Calculations on copper replacing nickel (6-fold site) in trigonal Ni2AgAl3 (P3m1, trigonal) (1 in every 8 substituted) with DFT-LDA (remark: doubtful: it includes the strain energy of another functional's geometry) yield a substitution energy of 0.71 eV.
Calculations on trigonal AgCu3In2 (P3m1, trigonal) with DFT (PBEsol) yield a resistivity times mean free path, ρλ (along c) of 9.327 10⁻¹⁶ Ω m².
Calculations on a (100)-oriented surface of tetragonal Zr9Pt11 (I4/m, tetragonal) (top layer ZrPt3, then Zr) with r2SCAN meta-GGA yield a work function of 4.05 eV.
With r²SCAN+rVV10, we obtain for monoclinic C4H8Cl2CuN2O4 (C2/c, monoclinic) a bulk modulus of 24 GPa.
Calculations on tetragonal ScMgRh4In2 (P4/mmm, tetragonal) with r2SCAN meta-GGA (remark: metallic, and in good metals electrons carry most of the heat) yield a bulk over shear modulus of 2.02, a longitudinal sound speed of 5.35 km/s, a transverse sound speed of 2.92 km/s, a mean sound speed of 3.26 km/s, a Debye temperature of 386 K and a minimum lattice thermal conductivity of 0.98 W/(m K).
With HSE06 hybrid DFT, we obtain for Eu2O2Cl (P-3m1) a theoretical gap of one spin of 5.58 eV.
Calculations on tetragonal HgCdS2 (I-42d, tetragonal) with r²SCAN+rVV10 yield a rms displacement along one axis at 298 K (Hg) of 0.186 Å, a rms displacement along one axis at 298 K (Cd) of 0.147 Å and a rms displacement along one axis at 298 K (S) of 0.134 Å.
Calculations on a (10-10)-oriented surface of rhombohedral CsGeCl3 (top layer 2 Cl, then CsGe, from the bulk band edges) with HSE06 hybrid DFT yield a surface electron affinity of 2.76 eV.
With r2SCAN meta-GGA, we obtain for a (10-10)-oriented surface of hexagonal Ba3CrS5 (P63/mcm, hexagonal) (top layer Ba, then S) a work function of 1.93 eV.
With r²SCAN + SOC, we obtain for CdZr4(PO4)6 (R-3) a valence spin splitting of 0.00 meV, a valence spin splitting coefficient α of 0.00 eV Å, a conduction spin splitting of 0.00 meV and a conduction spin splitting coefficient α of 0.00 eV Å.
With r2SCAN meta-GGA, we obtain for a neutral indium monovacancy in hexagonal YPdIn (P-62m, hexagonal) (μ_In at the In-rich limit) (remark: ends as Pd on In's site beside a vacancy of Pd) a formation energy of 1.93 eV.
With r2SCAN meta-GGA, we obtain for a dilute solid solution of silicon in tetragonal HfTiN2 (P4/mmm, tetragonal) (remark: it replaces Ti) a heat of solution at saturation of 2.67 eV and a change of volume of -0.9 Å³ per solute atom.